compound & space group & system & method & result \\
\hline
Cs$_{2}$Rb$_{2}$CdSb$_{2}$ & No. 166 & - & r2SCAN+rVV10 & hull distance 7 meV/atom; cohesive energy of the solid 1.99 eV atom⁻¹; calculated density 3.64 g cm⁻³; E$_{form}$ (SOC) -0.546 eV atom⁻¹ \\
GaAl$_{2}$As$_{3}$ & No. 119 & uniaxially strained by -1% along [001] & HSE06 & calculated band gap E$_{g}$ 2.02 eV \\
SrNbF$_{6}$ & No. 5 & - & r²SCAN & DOS effective mass m$_{d}$* of the conduction band 36 m_0; effective DOS N$_{c}$ (T = 300 K) 5.5e+21 cm^-3; energy offset of the next same-spin conduction band 0.02 eV; DOS effective mass m*$_{DOS}$ (holes) 32 m_0; effective valence band density of states (300 K) 4.5e+21 cm^-3; spacing between the uppermost valence band and the next one of like spin 0.00 eV \\
SrVHTeO$_{6}$ & No. 14 & - & r²SCAN & energy separation between the two highest valence bands 0.00 eV \\
Sc$_{4}$Mg$_{5}$Hf & No. 123 & - & r²SCAN & number of electrons in occupied 3d states per Sc atom 2.1; occupied Sc 3d band centre relative to E$_{F}$ -0.92 eV; number of electrons in occupied 5d states per Hf atom 3.6; occupied Hf 5d band centre relative to E$_{F}$ -1.27 eV \\
MgMnS2 & R3m & - & r²SCAN & Pugh's ratio B/G 3.08; longitudinal wave speed c$_{L}$ 5.67 km s⁻¹; speed of sound (transverse waves) 2.70 km s⁻¹; Debye-averaged speed of sound 3.04 km s⁻¹; characteristic Debye temperature Θ 322 K; minimum lattice thermal conductivity κ$_{min}$ 0.78 W m⁻¹ K⁻¹ \\
NbSe$_{2}$Cl$_{2}$ & No. 2 & hydrogen interstitial defect ($\mathrm{H_{i}}$) & r2SCAN+rVV10 with HSE06 band edges & (0/+1) donor level above the valence band 0.23 eV; (0/+1) donor level below the conduction band 1.65 eV; (-1/0) acceptor level above the valence band 0.83 eV; (-1/0) acceptor level below the conduction band 1.05 eV \\
P & No. 164 & - & r2SCAN+rVV10 & C11 182 GPa; C12 20.9 GPa; C13 6.8 GPa; C33 18.6 GPa; C44 9.4 GPa; C14 -1.2 GPa \\
Pr$_{3}$Si$_{2}$S$_{8}$I & No. 15 & - & r²SCAN & electron Fröhlich parameter α$_{e}$ 2.34; electron-polaron binding energy E$_{b}$ 66 meV; electron polaron effective mass 1.8 m_0; dimensionless Fröhlich hole–phonon coupling constant 2.32; E$_{b}$ (hole polaron) 65 meV; polaron mass for holes 1.7 m_0 \\
FePd$_{6}$Au$_{2}$ & No. 12 & - & HSE06 & calculated band gap E$_{g}$ 0.00 eV \\
Eu$_{2}$LuS$_{3}$ & No. 164 & - & r²SCAN & density of states at the Fermi level 0.30 per eV per atom \\
PTeSe$_{3}$ & No. 14 & - & r2SCAN+rVV10 & EFG tensor eigenvalue V$_{zz}$ for P -2.12 ×10²¹ V/m²; EFG asymmetry parameter η at the P site 0.66; EFG tensor eigenvalue V$_{zz}$ for Te -116 ×10²¹ V/m²; EFG asymmetry parameter η at the Te site 0.19 \\
lithium niobite (LiNbO$_{2}$) & - & (10$\bar{1}$1) surface, a half-occupied layer of Li termination above Nb, from the bulk band edges & HSE06 & conduction band minimum below the vacuum level 1.33 eV \\
FeSe$_{2}$ & No. 205 & fluorine at the selenium position ($\mathrm{F_{Se}}$), growth conditions giving the lowest defect formation energy & r2SCAN with HSE06 band edges & energy of formation for net charge +1 with the electron chemical potential at the VBM 1.21 eV; energy of formation for net charge 0 with the electron chemical potential at the VBM 2.44 eV; energy of formation for net charge -1 with the electron chemical potential at the VBM 4.23 eV \\
Sc2W3O12 & Pbcn & self-trapped hole & r²SCAN & polaron binding energy 0.59 eV; energy level above the valence band maximum 1.53 eV; lattice distortion energy 0.94 eV; activation energy for hopping 0.25 eV \\
GaAlP$_{2}$ & No. 160 & +1.5% biaxial (0001) strain at constant perpendicular cell length & r²SCAN & mean nearest-neighbor separation 2.378 Å; shortest Ga–neighbor distance in the first coordination shell 2.379 Å; longest Ga bond length in the first coordination shell 2.395 Å \\